Pd₈SbAs₂ (C2/m) | r²SCAN | imaginary part of the dielectric constant due to interband transitions at 3 eV: 11 | imaginary part of the dielectric constant due to interband transitions at 5 eV: 6.6
Sr₃In (P4/mmm) | r²SCAN | imaginary part of the dielectric constant due to interband transitions at 3 eV: 4.3 | imaginary part of the dielectric constant due to interband transitions at 5 eV: 2.5
SrAu6Ge2 (P4/mmm) | r²SCAN | imaginary part of the dielectric constant due to interband transitions at 0.5 eV: 38 | imaginary part of the dielectric constant due to interband transitions at 0.75 eV: 42 | imaginary part of the dielectric constant due to interband transitions at 1 eV: 31 | imaginary part of the dielectric constant due to interband transitions at 1.25 eV: 30 | imaginary part of the dielectric constant due to interband transitions at 1.5 eV: 23 | imaginary part of the dielectric constant due to interband transitions at 2 eV: 19
Y₃PdAu₂In₃ (P6̄2m) | r²SCAN | imaginary part of the dielectric constant due to interband transitions at 0.5 eV: 14 | imaginary part of the dielectric constant due to interband transitions at 0.75 eV: 20 | imaginary part of the dielectric constant due to interband transitions at 1 eV: 32 | imaginary part of the dielectric constant due to interband transitions at 1.25 eV: 26 | imaginary part of the dielectric constant due to interband transitions at 1.5 eV: 28 | imaginary part of the dielectric constant due to interband transitions at 2 eV: 16
La₂Pd₂Ga (Immm) | r²SCAN | imaginary part of the dielectric constant due to interband transitions at 0.5 eV: 44 | imaginary part of the dielectric constant due to interband transitions at 0.75 eV: 36 | imaginary part of the dielectric constant due to interband transitions at 1 eV: 36 | imaginary part of the dielectric constant due to interband transitions at 1.25 eV: 29 | imaginary part of the dielectric constant due to interband transitions at 1.5 eV: 25 | imaginary part of the dielectric constant due to interband transitions at 2 eV: 19
CaPtGe (Pnma) | r²SCAN | imaginary part of the dielectric constant due to interband transitions at 3 eV: 9.7 | imaginary part of the dielectric constant due to interband transitions at 5 eV: 7.1
La₂YRh₄Sn₃ (P4̄m2) | r²SCAN | imaginary part of the dielectric constant due to interband transitions at 0.5 eV: 52 | imaginary part of the dielectric constant due to interband transitions at 0.75 eV: 36 | imaginary part of the dielectric constant due to interband transitions at 1 eV: 30 | imaginary part of the dielectric constant due to interband transitions at 1.25 eV: 21 | imaginary part of the dielectric constant due to interband transitions at 1.5 eV: 16 | imaginary part of the dielectric constant due to interband transitions at 2 eV: 17
La₂Mo₂C₃ (C2/m) | r²SCAN | imaginary part of the dielectric constant due to interband transitions at 3 eV: 12 | imaginary part of the dielectric constant due to interband transitions at 5 eV: 10
Y₂Pt₃CuGa₄ (P4̄m2) | r²SCAN | imaginary part of the dielectric constant due to interband transitions at 0.5 eV: 99 | imaginary part of the dielectric constant due to interband transitions at 0.75 eV: 61 | imaginary part of the dielectric constant due to interband transitions at 1 eV: 41 | imaginary part of the dielectric constant due to interband transitions at 1.25 eV: 26 | imaginary part of the dielectric constant due to interband transitions at 1.5 eV: 20 | imaginary part of the dielectric constant due to interband transitions at 2 eV: 10
Co₃CrN₄ (I4̄2m) | r²SCAN | imaginary part of the dielectric constant due to interband transitions at 0.5 eV: 88 | imaginary part of the dielectric constant due to interband transitions at 0.75 eV: 63 | imaginary part of the dielectric constant due to interband transitions at 1 eV: 42 | imaginary part of the dielectric constant due to interband transitions at 1.25 eV: 32 | imaginary part of the dielectric constant due to interband transitions at 1.5 eV: 25 | imaginary part of the dielectric constant due to interband transitions at 2 eV: 20
CaYAu2 (P4/mmm) | r²SCAN | imaginary part of the dielectric constant due to interband transitions at 3 eV: 7.8 | imaginary part of the dielectric constant due to interband transitions at 5 eV: 6.2
Mg3PdIn (C2/m) | r²SCAN | imaginary part of the dielectric constant due to interband transitions at 0.5 eV: 75 | imaginary part of the dielectric constant due to interband transitions at 0.75 eV: 54 | imaginary part of the dielectric constant due to interband transitions at 1 eV: 42 | imaginary part of the dielectric constant due to interband transitions at 1.25 eV: 37 | imaginary part of the dielectric constant due to interband transitions at 1.5 eV: 25 | imaginary part of the dielectric constant due to interband transitions at 2 eV: 22
Ba2Ag2Au (C2/m) | r²SCAN | imaginary part of the dielectric constant due to interband transitions at 3 eV: 4.8 | imaginary part of the dielectric constant due to interband transitions at 5 eV: 4.0
La₃YBi₄ (Cmmm) | r²SCAN+rVV10 | imaginary part of the dielectric constant due to interband transitions at 3 eV: 13 | imaginary part of the dielectric constant due to interband transitions at 5 eV: 10
Sr₃CaAl₈ (R3m) | r²SCAN | imaginary part of the dielectric constant due to interband transitions at 3 eV: 11 | imaginary part of the dielectric constant due to interband transitions at 5 eV: 4.7
La₂MgAu₄Sn (P3̄m1) | r²SCAN | imaginary part of the dielectric constant due to interband transitions at 0.5 eV: 68 | imaginary part of the dielectric constant due to interband transitions at 0.75 eV: 48 | imaginary part of the dielectric constant due to interband transitions at 1 eV: 30 | imaginary part of the dielectric constant due to interband transitions at 1.25 eV: 21 | imaginary part of the dielectric constant due to interband transitions at 1.5 eV: 16 | imaginary part of the dielectric constant due to interband transitions at 2 eV: 15
MgPd₇Se₂ (I4/mmm) | r²SCAN | imaginary part of the dielectric constant due to interband transitions at 3 eV: 11 | imaginary part of the dielectric constant due to interband transitions at 5 eV: 4.8
SrCaLa2S4 (P2/m) | r²SCAN+rVV10 | imaginary part of the dielectric constant due to interband transitions at 3 eV: 0.94 | imaginary part of the dielectric constant due to interband transitions at 5 eV: 3.4
Mg₃Ga₂Al₂ (Immm) | r²SCAN | imaginary part of the dielectric constant due to interband transitions at 0.5 eV: 119 | imaginary part of the dielectric constant due to interband transitions at 0.75 eV: 55 | imaginary part of the dielectric constant due to interband transitions at 1 eV: 46 | imaginary part of the dielectric constant due to interband transitions at 1.25 eV: 41 | imaginary part of the dielectric constant due to interband transitions at 1.5 eV: 39 | imaginary part of the dielectric constant due to interband transitions at 2 eV: 26
Ca₂Os₃B₅ (C2) | r²SCAN | imaginary part of the dielectric constant due to interband transitions at 0.5 eV: 24 | imaginary part of the dielectric constant due to interband transitions at 0.75 eV: 17 | imaginary part of the dielectric constant due to interband transitions at 1 eV: 14 | imaginary part of the dielectric constant due to interband transitions at 1.25 eV: 12 | imaginary part of the dielectric constant due to interband transitions at 1.5 eV: 12 | imaginary part of the dielectric constant due to interband transitions at 2 eV: 11
Mg₆Ir₂Pt (P3̄m1) | r²SCAN | imaginary part of the dielectric constant due to interband transitions at 3 eV: 13 | imaginary part of the dielectric constant due to interband transitions at 5 eV: 4.7
HfNbSi₂As₂ (P4mm) | r²SCAN | imaginary part of the dielectric constant due to interband transitions at 0.5 eV: 34 | imaginary part of the dielectric constant due to interband transitions at 0.75 eV: 20 | imaginary part of the dielectric constant due to interband transitions at 1 eV: 17 | imaginary part of the dielectric constant due to interband transitions at 1.25 eV: 17 | imaginary part of the dielectric constant due to interband transitions at 1.5 eV: 14 | imaginary part of the dielectric constant due to interband transitions at 2 eV: 15
YIr₆Si₄ (P6̄m2) | r²SCAN | imaginary part of the dielectric constant due to interband transitions at 0.5 eV: 37 | imaginary part of the dielectric constant due to interband transitions at 0.75 eV: 34 | imaginary part of the dielectric constant due to interband transitions at 1 eV: 23 | imaginary part of the dielectric constant due to interband transitions at 1.25 eV: 18 | imaginary part of the dielectric constant due to interband transitions at 1.5 eV: 22 | imaginary part of the dielectric constant due to interband transitions at 2 eV: 20
Mn₂VSn (Fm3̄m) | r²SCAN | imaginary part of the dielectric constant due to interband transitions at 3 eV: 18 | imaginary part of the dielectric constant due to interband transitions at 5 eV: 8.5